Calculated properties

- perovskite YCrO3, temperature: 300, grain: 20, mass of: O, mass: 71.0: Boltzmann equation in r2SCAN, with O's mass set to 71 mean phonon Γ/ω at room temperature (r2SCAN BTE, atomic mass of one species altered) 0.98 %, relative coherence contribution to the lattice thermal conductivity at room temperature (BTE, r2SCAN, one element's mass changed) 5.65 %, four-phonon contribution to the total scattering rate of heat-carrying phonons at room temperature with one element's mass modified (BTE, r2SCAN) 9.3 %, phonon mean free path at 50% cumulative lattice thermal conductivity at room temperature (BTE, r2SCAN, one element's mass changed) 22.6 nm